Computed values

- Co2FeHf3 (P-3m1), sheared by +4.5% between the [11-20] and [1-100] axes: PBEsol mean nearest-neighbour distance 2.641 Å, smallest first-neighbour distance of hafnium 2.635 Å, first-shell Hf bond distance (max.) 2.741 Å
- AgAlCu2Sc4 (R-3m): r2SCAN bulk modulus 89 GPa
- RbReCl6 (C2/c): r²SCAN+rVV10 density of states at the Fermi level with spin-orbit coupling 0.47 per eV per atom
- ordered Mg0.5Cd0.25Zn0.25Te0.75Se0.25 (Pmm2): PBEsol cell volume per atom 30.3 Å^3/atom
- Ag5CaMg (I-4m2): r2SCAN heat of formation -0.20 eV/atom
- NaAgIrCl6 (P-31c): r2SCAN density of states at the Fermi level with spin-orbit coupling 0.42 per eV per atom
- FeGaIrNi (F-43m): r2SCAN on-site magnetic moment m_Fe 3.23 Bohr magnetons, on-site magnetic moment m_Ni 0.48 Bohr magnetons, on-site magnetic moment m_Ir 0.44 Bohr magnetons
- YRh4Ge6 (I-42m): r2SCAN ρ × λ (worst axis) 91.1 ×10⁻¹⁶ Ω m²
- In4SbTe3 (I4/mmm): r2SCAN DOS within ~0.2 eV of EF 0.339 states/eV per atom
- F2FrK (R-3m), -2.4% isotropic strain within the (0001) plane: PBEsol minimum optical phonon frequency ω_min at the Γ point (imaginary modes negative) 64.45 cm-1, mean electronic dielectric constant ε∞ 2.449, n_avg (long-wavelength limit, mean over directions) 1.565, birefringence Δn (ne − no) -0.041
- CoCu2S4Si (Pmn21): r2SCAN E_above_hull 0.0 meV per atom, E_coh 4.19 eV/atom, mass per unit volume 4.04 g/cm³ [observed: CoCu2S4Si (tetragonal, I-42m): density 3.96 g/cm³ (calculated from X-ray cell)]
- Co8Nb2NiTa (P3m1): PBEsol net magnetization 0.14 μB per atom
- Li3S6ScTi2 (P-1): r2SCAN electron effective mass mn* (density of states) 1.2 m_e, effective density of states in the conduction band at 300 K 3.3e+19 per cm³, E(next same-spin CB) − E(lowest CB) 0.13 eV, effective mass of a hole (m*h) 3.6 m_e, hole DOS effective mass 7.3 m_e, effective valence band density of states (300 K) 5e+20 per cm³
- amorphous La78Ti22 oxide: r²SCAN with HSE06's shift (remark: a learned potential made the glass) calculated Tauc-plot optical bandgap 4.707 eV, index of refraction (n) for 633 nm light 2.095
- trigonal barium silicide (P-3m1), +1.5% isotropic strain within the (11-20) plane: N12-SX calculated band gap Eg 0.00 eV [observed: unstrained BaSi2 (orthorhombic BaSi2 type, Pnma): band gap 1.3 eV (300 K, indirect)]
- zinc-blende Ge0.5Si0.5, B_Si center: r²SCAN with HSE06 band edges acceptor ionization energy (0/1−) 0.03 eV, (0/1−) defect level below the bottom of the conduction band 1.07 eV
- LaPdGa3 (I-4m2): r2SCAN reflectance at a wavelength of 450 nm 53 %, reflectance at a wavelength of 550 nm 51 %, reflectance at a wavelength of 633 nm 52 %, reflectance at a wavelength of 650 nm 52 %
- P63/mmc Tl (0001)/I41/a HfGeO4 (112) stack: r²SCAN+rVV10 (remark: this method failed a lab check: work of separation) work of separation per unit area 1.12 J m-2
- BaHg2F8 (I422): r²SCAN shifted to the HSE06 gap calculated energy difference ΔE (absorption onset minus band gap) 0.03 eV, direct optical absorption coefficient α at λ = 589 nm 0.00 per μm, maximum theoretical PV efficiency for a 0.5-micrometer-thick absorber (direct absorption only) 3.0 %
- Hf5ZnIn4 (P4/mmm): r2SCAN In 5p electron count per atom (filled states) 2.3, indium 5p band centre (filled states only, Fermi level at zero) -3.20 eV
- MoS8Ta2 (Pban): HSE06 calculated minimum direct band gap 1.19 eV, calculated fundamental gap including spin–orbit effects 1.04 eV
- Ag4Lu (I4/m): r2SCAN distance between nearest silver atoms 2.93 Å, shortest Lu–Ag bond length 2.98 Å
- Gd4O12Zr3 (P-1): r2SCAN RMS atomic displacement (O, a axis, 298 K) 0.075 Å, b-axis RMS displacement of O at 298 K 0.076 Å, r.m.s. amplitude of thermal vibration of O along the c-axis at T = 298 K 0.083 Å
- Hf2PtSe4Te2 (Cm), nanosheet, thickness 1 layer: HISS (remark: doubtful) surface electron affinity χ 4.36 eV